DFT results

Q: What does HSE give for nickel replacing chromium (Ni_Cr) (site 1 of 2) in CaCrF5 in #12 (site fraction 1/4) (remark: doubtful: it includes the strain energy of another functional's geometry)?
A: The energy of substitution is 4.83 eV.

Task: estimate the DFT-LDA result for Mn substituting for Cu in 3R beta-CuCNS in R3m (1 in 8) (remark: doubtful: it includes the strain energy of another functional's geometry).
Answer: energy of substitution 1.15 eV